{"compound": "In₂CdS₄", "space_group": "I4/m, no. 87", "method": "DFT (r2SCAN)", "volume of the unit cell (Z = 2) [Å³]": 366.0}
{"compound": "C₁₄H₉LaN₂O₁₀", "space_group": "P1̄, no. 2", "method": "r2SCAN+rVV10", "volume of the unit cell [Å³]": 697.0, "number of atoms in the cell": 72}